First-principles data

Eliashberg theory (on r²SCAN's linear response, with PBEsol's spin-orbit correction) predicts that orthorhombic Sc-Zr-Bi compound ScZr₂Bi (Cmcm) has an electronic heat capacity coefficient calculated with r2SCAN, after any correction for spin-orbit interaction of 13.32 mJ/(mol K²), an anisotropic Eliashberg Tc (r2SCAN, with any spin-orbit correction) of 1.2 K, an electron-phonon coupling parameter λel-ph of 0.48, a superconducting Tc within the isotropic approximation to Eliashberg theory of 0.9 K, a clean-limit London penetration depth (r2SCAN, with any spin-orbit correction) of 96 nm and a ξ0 (clean limit, r2SCAN + any SOC correction) of 256 nm.